Calculated properties

Task: estimate the r2SCAN+U result for Ni2GaSbO6 in R3.
Answer: ω_max 716 cm-1, arithmetic mean of the phonon frequencies 377 cm-1, Debye temp. (from avg. phonon frequency) 724 K, widest phononic band gap 24 cm-1, E_ZPE 70.2 meV per atom and specific heat c_v at 298 K 0.462 kJ/(kg K)